Calculated properties

Crystal & Space group & Functional & Remark & Result \\
\hline
Ir$_3$PtB$_4$ & P6$_3$/mmc & r2SCAN & - & total spin moment 0.00 μB/formula unit \\
LiSc$_4$Sn$_3$ & P$\bar{6}$c2 & PBE & - & total magnetic moment 0.00 μB/formula unit \\
Ba$_2$AgInO$_4$ & P4/mbm & r2SCAN & - & net magnetic moment 0.00 μB per formula unit \\
SrPd & Pnma & r2SCAN & - & total magnetic moment 0.00 μB/formula unit \\
LiSrCu$_2$F$_7$ & P1 & r2SCAN & the magnetic order is undecided & net moment 0.00 μB/formula unit \\
WCo6Ga & Fm-3m & r2SCAN & - & total magnetic moment per formula unit 0.00 μB \\
Cs$_3$KF$_4$ & Pm$\bar{3}$m & r2SCAN & - & magnetic moment per formula unit 0.00 μB \\
CuMnBr$_4$ & I$\bar{4}$ & HSE06 & - & net magnetic moment 4.00 μB/formula unit \\